Simulation summary

RhAsO (space group P213, cubic) by r2SCAN+rVV10 => volume of the unit cell (12 atoms) 158.4 Å³